At the r2SCAN+rVV10 level, rhombohedral CsEr6CI12 [R-3] shows a stiffness coefficient c15 of 0.6 GPa.